Calculated properties

Compound  Symmetry  Method  Result
HgCd5Br12  C2/m  r2SCAN+rVV10  unit cell volume (Z = 2) 1038 Å³
Ca2AgBiS4 (calcium silver bismuth sulfide)  P2/m  PET-OMAD-S (machine-learned potential)  unit cell volume 176.4 Å³; number of atoms in the cell 8; volume per atom 22.05 Å³